Calculations on Ba2GaAsO (P21/m, #11) (at T = 600 K) with r2SCAN+rVV10 yield a lattice component of thermal conductivity (κl) of 0.83 W/m-K, a lattice thermal conductivity without isotope scattering of 0.83 W/m-K, a polycrystalline lattice thermal conductivity (100 nm grain size) of 0.73 W/m-K, a thermal diffusivity α (lattice only) of 0.54 mm²/s, a CV per unit volume of 1.52 MJ/(m³ K) and a heat-capacity-weighted anharmonic phonon linewidth as a percentage of frequency of 6.4.

Calculations on the Nb-Ru-Pt-Sn compound Nb2RuPtSn2 (I-42d, #122) (at T = 300 K) with DFT-r2SCAN yield a κL along a of 12 W/m-K, a κL along b of 12 W/m-K and a LTC along the c-axis of 12 W/m-K.

Calculations on BiGaTeO6 (P312, #149) (at T = 300 K) with DFT-r2SCAN yield a lattice component of thermal conductivity (κl) of 5.6 W/m-K, a lattice thermal conductivity without isotope scattering of 5.6 W/m-K, a polycrystalline lattice thermal conductivity (100 nm grain size) of 4.0 W/m-K, a thermal diffusivity α (lattice only) of 2.3 mm²/s, a CV per unit volume of 2.44 MJ/(m³ K) and a heat-capacity-weighted anharmonic phonon linewidth as a percentage of frequency of 1.6.

Calculations on olivine-type LiScSiO4 (at T = 300 K) with DFT-r2SCAN yield a lattice component of thermal conductivity (κl) of 4.8 W/m-K, a lattice thermal conductivity without isotope scattering of 4.9 W/m-K, a polycrystalline lattice thermal conductivity (100 nm grain size) of 3.7 W/m-K, a thermal diffusivity α (lattice only) of 1.8 mm²/s and a CV per unit volume of 2.68 MJ/(m³ K).

Calculations on La2CoMnO6 (lanthanum cobalt manganese oxide) (P21/c, #14) (at T = 600 K) with r2SCAN+U yield a κL along a of 2.7 W/m-K, a κL along b of 2.3 W/m-K and a LTC along the c-axis of 2.4 W/m-K.

With r2SCAN+rVV10, we obtain for TlTbSe2 (thallium terbium selenide) (R-3m, #166) (at T = 600 K) a lattice component of thermal conductivity (κl) of 0.75 W/m-K, a lattice thermal conductivity without isotope scattering of 0.75 W/m-K, a polycrystalline lattice thermal conductivity (100 nm grain size) of 0.63 W/m-K, a thermal diffusivity α (lattice only) of 0.52 mm²/s, a CV per unit volume of 1.44 MJ/(m³ K) and a heat-capacity-weighted anharmonic phonon linewidth as a percentage of frequency of 6.7.

With DFT-r2SCAN, we obtain for InPS4 (I-4, #82) (at T = 600 K) a lattice component of thermal conductivity (κl) of 1.7 W/m-K, a lattice thermal conductivity without isotope scattering of 1.7 W/m-K, a polycrystalline lattice thermal conductivity (100 nm grain size) of 1.3 W/m-K, a thermal diffusivity α (lattice only) of 1.1 mm²/s, a CV per unit volume of 1.59 MJ/(m³ K) and a heat-capacity-weighted anharmonic phonon linewidth as a percentage of frequency of 3.4.

With DFT-r2SCAN, we obtain for Sm2O2(CN2) (P-3m1) (at 300 K) a lattice component of thermal conductivity (κl) of 8.8 W/m-K, a lattice thermal conductivity without isotope scattering of 9.0 W/m-K, a polycrystalline lattice thermal conductivity (100 nm grain size) of 6.2 W/m-K, a thermal diffusivity α (lattice only) of 4.3 mm²/s, a CV per unit volume of 2.04 MJ/(m³ K) and a heat-capacity-weighted anharmonic phonon linewidth as a percentage of frequency of 2.3.